## rhombohedral SbPoI (R3m, No. 160)
HSE06 with spin-orbit coupling results
HSE06-calculated overall uniaxial share of spin polarisation at the valence band edge: 50 %
ΔE_valley (VBM, HSE06): 0.000 meV